Q: What does r2SCAN + SOC give for p-type transport in Mg3Al14O24 (Cm, No. 8) (remark: The holes are so heavy that they may hop rather than move in bands, which the calculation assumes)?
A: The largest ratio of power factor to scattering time at room temperature is 3.7 ×10¹⁰ W/(m K² s), the largest ratio of power factor to scattering time at 600 K is 3.2 ×10¹⁰ W/(m K² s) and the largest ratio of power factor to scattering time at 900 K is 2.8 ×10¹⁰ W/(m K² s).

Task: estimate the r2SCAN result for RbK2VO4 (I-42m, No. 121).
Answer: splitting of the top two valence bands 0.04 eV

Task: estimate the HSE06 + SOC result for n-type carriers in Cs2PdAs2 (Cmcm, No. 63).
Answer: largest ratio of power factor to scattering time at room temperature 17 ×10¹⁰ W/(m K² s), largest ratio of power factor to scattering time at 600 K 36 ×10¹⁰ W/(m K² s) and largest ratio of power factor to scattering time at 900 K 51 ×10¹⁰ W/(m K² s)

Q: What does r2SCAN give for Ba11W4O23 (P1, No. 1)?
A: The density of states effective mass for electrons is 3.2 m0, the conduction band effective density of states Nc at room temperature is 1.4e+20 per cm³, the E_CB2 − E_CB1 is 0.02 eV, the hole effective mass is 26 m0, the mdh* is 13 m0 and the hole effective density of states (Nv) at room temperature is 1.2e+21 per cm³.